{"formula": "NiSi2S5", "sg": "P-1", "xc": "r2SCAN+rVV10", "unit cell volume [Å³]": 634.9, "number of atoms in the cell": 32, "volume per atom [Å³]": 19.84}
{"formula": "sodium chromium uranium selenide Na4Cr3USe8", "sg": "#166", "xc": "DFT-r2SCAN", "unit cell volume (hexagonal axes) [Å³]": 1074, "number of atoms in the cell": 48}
{"formula": "β-LiAl", "sg": "#227", "xc": "DFT-r2SCAN", "unit cell volume [Å³]": 256.8, "number of atoms in the cell": 16, "volume per atom [Å³]": 16.05}
{"formula": "HoAsS4", "sg": "#142", "xc": "r2SCAN+rVV10", "unit cell volume (96 atoms) [Å³]": 2232}